Computed values

DFT (r2SCAN) predicts that HfZrO$_{4}$ [No. 4] has a band gap's slope at 300 K of -0.73 meV/K, a band gap's zero point shift of -546 meV, a band gap's shift at 300 K of -658 meV, a band gap's change from 0 to 300 K of -112 meV and a mean electronic permittivity of 4.90.
DFT (r2SCAN) predicts that HfZr$_{3}$O$_{8}$ [No. 1] has a band gap's slope at 300 K (by thermal expansion) of -0.04 meV/K, a band gap's zero point shift (by thermal expansion) of -16 meV and a band gap's shift at 300 K (by thermal expansion) of -23 meV.
DFT (r2SCAN) gives Al2Te2IBr [Cm] a band gap's slope at 300 K (by vibrations at a fixed lattice) of -0.56 meV/K, a band gap's zero point shift (by vibrations at a fixed lattice) of -100 meV and a band gap's shift at 300 K (by vibrations at a fixed lattice) of -230 meV.
DFT (r2SCAN) predicts that alpha-Al2O3 [R-3c] has a band gap's slope at 300 K (by thermal expansion) of -0.21 meV/K, a band gap's zero point shift (by thermal expansion) of -119 meV and a band gap's shift at 300 K (by thermal expansion) of -146 meV.
DFT (r2SCAN) predicts that GaAl3P4 [P-43m] has a band gap's slope at 300 K (by vibrations at a fixed lattice) of -0.33 meV/K, a band gap's zero point shift (by vibrations at a fixed lattice) of -93 meV and a band gap's shift at 300 K (by vibrations at a fixed lattice) of -153 meV.
DFT (r2SCAN) gives GaAl7N8 [Cm] a band gap's slope at 300 K (by thermal expansion) of -0.10 meV/K, a band gap's zero point shift (by thermal expansion) of -76 meV and a band gap's shift at 300 K (by thermal expansion) of -87 meV.
DFT (r2SCAN) gives 4H-SiC [No. 186] a band gap's slope at 300 K (by vibrations at a fixed lattice) of -0.22 meV/K, a band gap's zero point shift (by vibrations at a fixed lattice) of -203 meV and a band gap's shift at 300 K (by vibrations at a fixed lattice) of -234 meV.
DFT (r2SCAN) predicts that zinc-blende CdSe has a band gap's slope at 300 K (by vibrations at a fixed lattice) of -0.35 meV/K, a band gap's zero point shift (by vibrations at a fixed lattice) of -49 meV and a band gap's shift at 300 K (by vibrations at a fixed lattice) of -134 meV.
DFT (r2SCAN) predicts that 2H-WS$_{2}$ [No. 194] has a band gap's slope at 300 K (by vibrations at a fixed lattice) of -0.17 meV/K, a band gap's zero point shift (by vibrations at a fixed lattice) of -33 meV and a band gap's shift at 300 K (by vibrations at a fixed lattice) of -64 meV.
DFT (r2SCAN) predicts that chalcopyrite GaAlAs$_{2}$ has a band gap's slope at 300 K of -0.52 meV/K, a band gap's zero point shift of -93 meV, a band gap's shift at 300 K of -193 meV, a band gap's change from 0 to 300 K of -100 meV and a mean electronic permittivity of 9.70.